Computed values

## Ac2LiS5Y (Cmc2_1)
r2SCAN results
⟨V_Bader⟩(Li): 3.5 Å3
⟨V_Bader⟩(Y): 14.6 Å3
⟨V_Bader⟩(Ac): 24.0 Å3
⟨V_Bader⟩(S): 30.0 Å3

## BiBr6RbSr (P312)
PBEsol results
lowest optical phonon frequency at Γ (imaginary shown as negative): 11.65 1/cm
mean high-frequency relative permittivity: 3.229
static refractive index n(0) averaged over directions: 1.797
refractive index difference n_e − n_o: -0.098

## MnNi6V (P4/mmm)
r2SCAN results
imaginary dielectric function ε_2 (interband only) at 3 eV: 17
imaginary dielectric function ε_2 (interband only) at 5 eV: 5.7

## Ca2MgAg4Ga3 (P-4m2)
r2SCAN results
g(E_F): 0.49 per eV per atom

## CrTa3 (Immm)
r2SCAN results
Fermi-level density of states g(E_F) in the presence of SOC: 0.91 per eV per atom
cohesive energy per atom with spin-orbit coupling (SOC): 6.43 eV/atom

## rubidium lanthanum tungstate (RbLaW2O8) (C2/m), Eu_La center
r²SCAN with HSE06 band edges results
luminescence band width at 300 K for capture of a hole by the defect with charge -1: 0.47 eV

## InMn3Pt12 (P4/mmm)
r²SCAN with spin–orbit coupling results
spin magnetisation: 0.67 T

## In3Ga2Sb5 (R3m)
SG4 results
theoretical energy gap: 0.00 eV

## LiYS2 (I41/amd)
OFR2 results
atomic volume: 19.9 A^3/atom

## C16H6S6 (C2/c), at 1.5 GPa
rVV10 results
lowest optical phonon frequency at Γ (imaginary shown as negative): 38.75 1/cm

## CuScY (Pnma)
r2SCAN results
bulk modulus B_0: 67 GPa

## GaPt9Sc2 (P4/mmm)
MACE-MPA-0 (machine-learned potential) results
modulus of rigidity (Hill average): 75.92 GPa
VRH-averaged elastic modulus E: 202.0 GPa
second-order elastic constant C11: 268.0 GPa
second-order elastic constant C12: 162.5 GPa
second-order elastic constant C13: 164.0 GPa
second-order elastic constant C33: 266.1 GPa

## Ba3CoC4 (C2/m)
r2SCAN results
largest local spin moment inside an integration sphere: 0.88 μ_B

## C2Nb4SiSn (P-6m2)
r2SCAN results
⟨V_Bader⟩(Nb): 13.4 Å3
⟨V_Bader⟩(Sn): 24.0 Å3
⟨V_Bader⟩(Si): 18.6 Å3
⟨V_Bader⟩(C): 11.6 Å3

## Al3Fe2Mn3 (P6_3/mcm)
r2SCAN results
magnetization M: 1.76 μB/atom

## Cu3Ge4La2Ru (P-4m2)
r2SCAN results
La 5d partial density of states at the Fermi level per eV per La atom: 0.61
La 4f partial density of states at the Fermi level per eV per La atom: 0.084
Ru 4d partial density of states at the Fermi level per eV per Ru atom: 0.95
Cu 3d partial density of states at the Fermi level per eV per Cu atom: 0.12
Ge 4s partial density of states at the Fermi level per eV per Ge atom: 0.044
Ge 4p partial density of states at the Fermi level per eV per Ge atom: 0.30

## ordered Mg0.5Cd0.5 (P-6m2), NM calculation
r2SCAN results
bulk modulus B_0: 49 GPa

## gallium mononitride (GaN), Ge_Ga center
HSE06 results
remark: further charges may be stable
donor level (0/+) below E_c: 0.03 eV
experiment: GaN (P63mc): defect level below the conduction band = 30 meV, or 0.03 eV (for Ge, donor, Ga site, optical studies)

## O3Zr5 (P2_1)
r2SCAN results
E_f: -2.20 eV/atom

## IrMg6Pt5 (P2/m)
r2SCAN results
imaginary dielectric function ε_2 (interband only) at 0.5 eV: 58
imaginary dielectric function ε_2 (interband only) at 0.75 eV: 37
imaginary dielectric function ε_2 (interband only) at 1 eV: 32
imaginary dielectric function ε_2 (interband only) at 1.25 eV: 29
imaginary dielectric function ε_2 (interband only) at 1.5 eV: 25
imaginary dielectric function ε_2 (interband only) at 2 eV: 16

## Hf3Se5Te (P31m)
rev-vdW-DF2 results
lowest optical phonon frequency at Γ (imaginary shown as negative): 59.31 1/cm

## PtSiY (Pnma)
r2SCAN results
bulk modulus B_0: 140 GPa

## Hf2Ir5Sn (Pbam)
r2SCAN results
Fermi-level density of states g(E_F) in the presence of SOC: 0.35 per eV per atom

## quartz-type germanium(IV) oxide, B_Ge center
HSE06 results
remark: the host may rearrange around B_Ge(+1)
donor level (0/+) above E_v: 0.43 eV
donor level (0/+) below E_c: 5.04 eV